Computed values

hexagonal La2O3 (0001) surface / r²SCAN / E_surf 0.80 J m-2
C4CoLiO4 (111) surface in P-43m, no spin / r²SCAN / E_surf 0.21 J m-2
BaAg2Te2 in Pnma, (201) surface / r2SCAN+rVV10 (remark: may be polar) / E_surf 0.60 J m-2
ScC in Pnma, (010) surface / r²SCAN / E_surf 2.15 J m-2
HgInPSe (11-20) surface in R3m, HgInPSe-terminated, with HgInPSe beneath / r2SCAN+rVV10 / E_surf 0.55 J m-2
Ta2GaC MAX phase in P63/mmc, (0001) surface / r²SCAN / E_surf 2.48 J m-2
Ca2Fe2N3 (100) surface in C2/m / r²SCAN / E_surf 0.95 J m-2
InNSc2 (001) surface in Cmcm, 11.2 Å film / MS1 (remark: doubtful: it includes the strain energy of another functional's geometry) / E_surf 1.04 J m-2
Ba2CaO6Pd3 (001) surface in Fmmm, terminated by half a plane of Ba, with 2 O beneath / r²SCAN / E_surf 1.15 J m-2
alpha-LiN3 (010) surface, 6.6 Å film / PBEsol+D3(BJ) (remark: doubtful: it includes the strain energy of another functional's geometry) / E_surf 0.46 J m-2
Ge2Ir2La4Sn3 (100) surface in C2/m / r²SCAN / E_surf 0.76 J m-2
In2Te3 (110) surface in Imm2, Te-terminated, with In beneath / r2SCAN+rVV10 / E_surf 0.41 J m-2
RhSbSr (001) surface in P2_1/c, Rh-terminated, with Sr beneath / r2SCAN+rVV10 / E_surf 1.21 J m-2
ordered W0.5Mo0.5AlN2 (11-20) surface in P3m1, 6.0 Å film / HSE (remark: doubtful: it includes the strain energy of another functional's geometry) / E_surf 1.50 J m-2
Ta2Nb3C4 in C2/m, (201) surface / r²SCAN / E_surf 2.21 J m-2
NbMoO4 in P-1, (1-10) surface / r²SCAN / E_surf 1.55 J m-2
Pt3InSn5 in Imm2, (101) surface / r2SCAN+rVV10 / E_surf 0.83 J m-2
Ir3NiTi4 (114) surface in I4/mmm, Ir3NiTi4-terminated, with Ir3NiTi4 beneath / r²SCAN / E_surf 1.76 J m-2
ErNiSi2Zn (010) surface in Cmmm, no spin / r²SCAN / E_surf 1.00 J m-2
C5H10CuO6 (100) surface in P2_1, terminated by H (out of CuH2), with O (out of CO), H (out of HO), O (out of HO), HO, C (out of CO), O, H, CuH (out of CuH2) and H beneath / r2SCAN+rVV10 / E_surf 0.36 J m-2
ordered TbTe0.25S0.75 (10-13) surface in P6_3/mmc / r2SCAN+rVV10 / E_surf 1.20 J m-2
Bi2HfMnO6 (2-1-13) surface in R3 / r2SCAN+U / E_surf 0.84 J m-2
Ag3AuSe2 in I4132, (100) surface / r²SCAN / E_surf 0.44 J m-2
BeRu4SiTi2 (102) surface in I4_1/amd / r²SCAN / E_surf 2.40 J m-2
La12Ag3InGe4S28 in P3, (10-11) surface / r²SCAN (remark: perhaps lowered by a distortion) / E_surf 0.62 J m-2
AlTi2Zn2 (001) surface in P4/m / r²SCAN / E_surf 1.90 J m-2
Cs2GaLuO4 (010) surface in P1 / r²SCAN / E_surf 0.73 J m-2
InTaF6 in R-3, (01-12) surface / r²SCAN / E_surf 0.09 J m-2
Ga2KPt3 (11-21) surface in P6/mmm / r²SCAN / E_surf 1.06 J m-2
GaN3Y4 (0001) surface in P6_3/mmc / r²SCAN / E_surf 1.64 J m-2
AlLa3O6 (010) surface in Cmc2_1, terminated by 2 O, with O beneath / r²SCAN / E_surf 1.33 J m-2
Ni4P2Sr (001) surface in P4_2/mnm, 8.7 Å film / vdW-DF-cx (remark: doubtful: it includes the strain energy of another functional's geometry) / E_surf 1.91 J m-2